DFT results

With PBEsol, we obtain for a (100) film of ScTe4 (about 13 Å thick, with Se for the outermost Te) a work function of 5.28 eV.

Calculations on the (011) surface plane of Ag2SnTe3 (Imm2) (terminated by a half-occupied layer of Ag, with Te beneath) with r2SCAN+rVV10 yield a work function of 4.85 eV.

Calculations on the (321) surface plane of Ti5AlSb2 (I4/mcm) with r²SCAN yield a work function of 4.12 eV.

With r2SCAN+SOC, we obtain for the (110) surface plane of Heusler MgPd2Sb (4.6 Å thick film) a work function of 4.09 eV.